Simulation summary

- hexagonal ErSi$_{2}$: rVV10 formation energy per atom -0.37 eV atom⁻¹
- YCo$_{2}$NiGa$_{4}$ intermetallic (space group R$\bar{3}$m): WC (remark: doubtful: it includes the strain energy of another functional's geometry) formation energy per atom -0.43 eV atom⁻¹
- LaCoPoO6 (space group P312): DFT (r2SCAN) formation energy per atom -1.79 eV atom⁻¹
- Ge$_{2}$Nb$_{4}$GaSiSb$_{4}$ (space group I$\bar{4}$2m): DFT (r2SCAN) formation energy per atom -0.40 eV atom⁻¹
- Mn$_{2}$Sr$_{2}$P$_{2}$N (space group C2/m): DFT (r2SCAN) formation energy per atom -1.06 eV atom⁻¹
- NaMgAs (sodium magnesium arsenide) (space group R$\bar{3}$m): DFT (r2SCAN) formation energy per atom -0.78 eV atom⁻¹
- C$_{28}$H$_{16}$N$_{4}$O$_{2}$S$_{2}$ (space group P$\bar{1}$): r2SCAN+rVV10 formation energy per atom 0.07 eV atom⁻¹
- RuIr$_{6}$Ga intermetallic (space group P4/mmm): DFT (r2SCAN) formation energy per atom -0.11 eV atom⁻¹